Calculated properties

Crystal; Symmetry; System; experiment; Functional; Remark; Result
tetragonal Sc₃GaAl₂; P4/mmm; -; -; r2SCAN meta-GGA; -; "shear modulus 42.5 GPa; E-modulus 109 GPa; Poisson ratio 0.28; ρ 3.77 g/cc; bulk modulus (K) 82.1 GPa; universal anisotropy 6.9"
BaSr2RhO5; Immm; -; -; r2SCAN meta-GGA; -; "hydrostatic pressure coefficient of the energy gap -3.5 meV/GPa; computed band gap volume deformation potential 0.41 eV; computed rate of change of the minimum vertical gap with the natural logarithm of volume -0.23 eV; logarithmic volume derivative of the magnetic moment 0.86; bulk modulus (K) 117 GPa"
Sc2Rh5Te; Pbam; -; -; r2SCAN meta-GGA; -; "ρ 9.75 g/cc; formation energy with respect to competing phases -33 meV per atom; cohesive energy 5.51 eV atom⁻¹; density of states at the Fermi energy 0.46 per eV per atom"
tetragonal PdCrTeO₆; P4₂nm; -; -; r2SCAN meta-GGA; -; ρ 6.45 g/cc
wurtzite-stannite Cu₂HgGeS₄; Pmn2₁; -; density 5.5185 g/cm³ (high-temperature orthorhombic, calculated from X-ray cell); r2SCAN meta-GGA; -; "hull distance 1 meV per atom; cohesive energy 3.37 eV atom⁻¹; ρ 5.51 g/cc; formation energy E_f calculated with spin–orbit coupling (SOC) -0.379 eV atom⁻¹"
antiperovskite Li₃HTe; -; temperature: 900, bands: hse06, carriers: holes, doping: 19; -; perturbation theory (r²SCAN); -; AMSET input high-frequency relative permittivity 5.5
YAg2Sn2; P4/nmm; -; -; r2SCAN meta-GGA; -; "Ag–Sn nearest-neighbor distance 2.62 angstrom; Y–Sn nearest-neighbor distance 3.26 angstrom"
monoclinic ordered LiInTe₀.₅S₁.₅; C2; -; -; r²SCAN+rVV10; -; "shear modulus 16 GPa; E-modulus 43 GPa"
Rb3Sm2TmTe6; C2/m; -; -; r²SCAN+rVV10; -; ΔHf -1.65 eV atom⁻¹
hexagonal TaTiB₄; P6/mmm; -; -; r²SCAN+rVV10; -; "average DOS within approximately ±0.2 eV of the Fermi level 0.222 states/eV per atom; directionally averaged bare plasma frequency 7.150 eV; ab-plane unscreened plasma frequency 7.125 eV; Drude plasma energy ħω_p along the c axis 7.199 eV; product of resistivity and electron mean free path, averaged over directions 8.555 10⁻¹⁶ Ω m²; basal-plane ρλ 8.656 10⁻¹⁶ Ω m²"
cubic MgTiCo₂; Fm-3m; -; -; r2SCAN meta-GGA; -; computed band-gap energy 0.00 eV
orthorhombic CuMgVO₄; Cmcm; Zn atom occupying a Cu lattice site (Zn_{Cu}); -; r²SCAN with HSE06 band edges; further charges may be stable; luminescence band width at 300 K for capture of a hole by the defect with charge 0 0.48 eV
Zn3HfTi2N6; P3m1; (11-20) surface; -; DFT (PBEsol); -; specific surface energy 1.50 J m⁻²
orthorhombic LuHf₂Pt₃Sn₂Bi; Imm2; -; -; HSE06 hybrid DFT; -; "bulk modulus K at the HSE06 level 133 GPa; elastic shear modulus μ at the HSE06 level 67 GPa; modulus of elasticity (HSE06) 172 GPa"
monoclinic FePt₈Ga₂; C2/m; -; -; r2SCAN meta-GGA; -; N(EF) with SOC 0.72 per eV per atom
orthorhombic BaSrInSn; Amm2; -; -; r2SCAN meta-GGA; -; "ε″ (interband, 0.5 eV) 6.0; ε″ (interband, 0.75 eV) 6.6; ε″ (interband, 1 eV) 13; ε″ (interband, 1.25 eV) 13; ε″ (interband, 1.5 eV) 13; ε″ (interband, 2 eV) 16"
LaPd4Sn2; I4/mcm; -; -; r2SCAN meta-GGA; -; "11 component of the elastic stiffness tensor in Voigt notation 157 GPa; 12 component of the elastic stiffness tensor in Voigt notation 106 GPa; 13 component of the elastic stiffness tensor in Voigt notation 105 GPa; 33 component of the elastic stiffness tensor in Voigt notation 162 GPa; 44 component of the elastic stiffness tensor in Voigt notation 34.7 GPa; 66 component of the elastic stiffness tensor in Voigt notation 10.3 GPa"
FeOF; Pmn21; -; -; r²SCAN+U and HSE06; -; "frequency of the strongest IR mode 462 cm-1; band strength A of the most intense IR absorption 669 km/mol; total IR intensity 2174 km/mol; max. polar LO freq. 771 cm-1"
tetragonal Zr₂MoSi₂; P4/mbm; -; -; r2SCAN meta-GGA; -; density of electronic states at εF 0.31 per eV per atom
chalcopyrite Ga₀.₅Al₀.₅N; -; Mg atom occupying a Ga lattice site (Mg_{Ga}); -; r²SCAN with HSE06 band edges; further charges may be stable; "unpaired electron count at charge 0 1; unpaired electron count at charge -1 0.00"
orthorhombic ordered HgSe₀.₇₅S₀.₂₅; Pmn2₁; -; -; r²SCAN+rVV10; without LO-TO splitting; highest phonon wavenumber at q = 0 (without LO–TO splitting) 251 cm-1
monoclinic K₄Be₃O₅; C2/c; -; -; r2SCAN meta-GGA; -; "conduction-band density-of-states effective mass 0.52 m0; effective DOS Nc (T = 300 K) 9.4e+18 per cm³; energy separation between the two lowest conduction bands 1.59 eV; valence-band hole effective mass 17 m0; mdh* 15 m0; effective density of states for holes at T = 300 K 1.5e+21 per cm³"
SrCa2PuO6; R3; -; -; r²SCAN shifted to the HSE06 gap; -; "n∞ 1.96; high-frequency dielectric constant ε∞ 3.85; index of refraction at 589 nm 2.02; birefringence Δn at long wavelengths 0.028; double refraction for 589 nm light 0.036; Abbe number Vd 17"
Mg4Ag2Al; R-3m; -; -; r2SCAN meta-GGA; -; V/N 19.9 Å³/atom
trigonal NaCdPuCl₆; P-31c; -; -; r²SCAN+U; -; m(Pu) 4.72 μ_B
tetragonal PbLuMn₂Te₈; P4mm; -; -; r²SCAN+rVV10; -; "ρ 6.71 g/cc; formation energy with respect to competing phases 82 meV per atom; cohesive energy 3.41 eV atom⁻¹; density of states at the Fermi energy 0.42 per eV per atom"
Cu2CoSiS4; I-42m; Cu migration by the vacancy mechanism, charge: 1, path: the easiest; -; r²SCAN on a learned potential's paths; -; E_mig 0.89 eV
cubic CeNi; Pm-3m; -; CeNi (CrB type, Cmcm): formation enthalpy -60.6 kJ/mol, or -0.314 eV/atom; MACE-MPA-0 (machine-learned potential); -; ΔHf -0.22 eV atom⁻¹
orthorhombic Zr₃NiIr₂InGa₂; Amm2; -; -; r2SCAN meta-GGA; metallic, and in good metals electrons carry most of the heat; "B/G 2.56; speed of sound (longitudinal) 4.86 km s⁻¹; S-wave velocity VS 2.46 km s⁻¹; vm 2.76 km s⁻¹; Debye temperature θD 318 K; glass limit of κ_lat 0.82 W/(m·K)"
paraguanajuatite (bismuth selenide); -; -; hole mass 0.125 m_e; HSE06 + spin-orbit coupling; -; "largest principal hole effective mass 0.33 m0; mdh* 0.13 m0; effective density of states for holes at T = 300 K 1.1e+18 per cm³"
cotunnite hafnium oxide; Pnma; Hf vacancy defect (Vac_{Hf}); -; r²SCAN with HSE06 band edges; -; "zero-phonon energy for electron capture at a centre of charge -3 2.89 eV; dFC (electron capture, initial charge state -3) 1.06 eV; mean phonon energy Eph for capture of an electron by the -3 charge state 50 meV; S (Huang–Rhys, lower bound) for e⁻ capture at q = -3 21.2; configuration-coordinate crossing-point barrier for electron capture by the -3 charge state 0.80 eV; photoluminescence peak energy for radiative recombination of a conduction-band electron with the defect in charge state -3 1.84 eV"
In₀.₁₂₅Al₀.₆₈₇₅Ga₀.₁₈₇₅As₀.₅₆₂₅P₀.₄₃₇₅/Al₀.₅₆₂₅In₀.₄₃₇₅P heterostructure, (001) orientation, at the in-plane lattice constant of GaAs; -; -; -; HSE06 + spin-orbit coupling; -; "VBO (In0.125Al0.6875Ga0.1875As0.5625P0.4375 − Al0.5625In0.4375P) 0.255 eV; computed Eg(In₀.₁₂₅Al₀.₆₈₇₅Ga₀.₁₈₇₅As₀.₅₆₂₅P₀.₄₃₇₅) 1.980 eV; computed Eg(In₀.₄₃₇₅Al₀.₅₆₂₅P) 2.177 eV"